Simulation summary

Co₂NiPt (I4̄m2) was studied in r²SCAN, where its μ_0M_s equals 1.23 T and its spin polarization at the Fermi level equals -63 %.

Within r2SCAN+U, Ca6VO8 (I4/mmm) is found to have a μ_0M_s of 0.056 T.

NiCrCl₆ (P3̄1m) was studied in r2SCAN+U+rVV10, where its μ_0M_s equals 0.26 T and its spin polarization at the Fermi level equals 98 %.

Within r²SCAN, Co₂Pd₃Pt (C2/m) is found to have a μ_0M_s of 0.77 T and a spin polarization at the Fermi level of -66 %.

MnRuAs2 (Pmn21) was studied in r²SCAN, where its μ_0M_s equals 0.59 T and its spin polarization at the Fermi level equals 68 %.

Pu₆VO₁₂ (R3̄) was studied in r²SCAN, where its μ_0M_s equals 1.26 T and its spin polarization at the Fermi level equals 100 %.

Ba2CuN2 (I4/mmm) was studied in r²SCAN, where its μ_0M_s equals 0.11 T and its spin polarization at the Fermi level equals -100 %.

Within r²SCAN, Na₂CuZnF₆ (P2₁/c) is found to have a μ_0M_s of 0.10 T.

Na₂VO(SO₄)₂ (P2₁2₁2₁) was studied in r2SCAN+U, where its μ_0M_s equals 0.065 T.

Y₃Ni₇Pd₂ (R3̄m) was studied in r²SCAN, where its μ_0M_s equals 0.094 T and its spin polarization at the Fermi level equals -36 %.

Within r²SCAN, Fe₃Rh₄In (P4/mmm) is found to have a μ_0M_s of 1.38 T and a spin polarization at the Fermi level of -63 %.

Pd₁₂PtAu₃ (P4/mmm) was studied in r²SCAN, where its μ_0M_s equals 0.21 T and its spin polarization at the Fermi level equals -56 %.

Within r²SCAN, Co₃Ni₁₂Al (P4/mmm) is found to have a μ_0M_s of 0.93 T and a spin polarization at the Fermi level of -66 %.